According to r²SCAN, FeOPdTe [P4/nmm] (T = 300 K) has a median free path ℓ of the phonons that carry heat of 5.9 nm, a median group velocity of heat-carrying phonons of 2.5 km/s and a median lifetime of heat-carrying phonons of 2.3 ps.